r²SCAN predicts that orthorhombic MnNi₆Ga₅ (space group Cmmm) has a Mn 3d orbital occupancy per atom of 5.6, a barycentre of the filled part of the Mn 3d band referenced to the Fermi energy of -3.09 eV, a Ni 3d orbital occupancy per atom of 8.9, a barycentre of the filled part of the Ni 3d band referenced to the Fermi energy of -2.18 eV, a Ga 4s orbital occupancy per atom of 1.1 and a barycentre of the filled part of the Ga 4s band referenced to the Fermi energy of -7.77 eV.